First-principles data

crystal, symmetry, theory, optical absorption per unit volume of a small spherical particle in water between 400 and 700 nm [μm²/μm³], optical absorption per unit volume of a small spherical particle in water between 700 and 1350 nm [μm²/μm³]
Gd2Ag, "I4/mmm, No. 139", r²SCAN, 20, 7.0
AgCu2GaTe4, "I-42m, No. 121", r2SCAN+rVV10, 9.1, 27
La2Pt4Si3Sb, "P-4m2, No. 115", r²SCAN, 20, 7.7
Y2NiZn, "Amm2, No. 38", r²SCAN, 23, 6.0
Sr2IrSn2, "C2/m, No. 12", r²SCAN, 21, 8.6
Mg2Pd4Cu2B, I4/mmm, r²SCAN, 22, 5.5
CrFeRu2, "P4/mmm, No. 123", r²SCAN, 7.8, 3.3
CmSiO4, "I41/amd, No. 141", r²SCAN, 12, 20
Pd4InGa3, R3, r²SCAN, 15, 5.7
Co2Pt, "Cmcm, No. 63", r²SCAN, 11, 3.1
ordered Zr0.5Ti0.5Se2, "P2/m, No. 10", r2SCAN+rVV10, 15, 3.4
Y6SnAs2S3, "C2/m, No. 12", r²SCAN, 15, 15